First-principles data

Calculations on Ta2NbWRu2 (space group Cmmm) (at 10 GPa) with DFT-r2SCAN yield a longest center-to-vertex distance in the Ta coordination polyhedron of 2.714 Å and a volume change of -3.500 %.